Computed values

Ga<sub>5</sub>CuO<sub>8</sub> (#216), neon interstitial defect (Ne<sub>i</sub>) by r2SCAN → volume occupied by a single inserted Ne atom 12.8 Å³, change in total magnetization of the cell upon insertion of one Ne atom 0.23 μ_B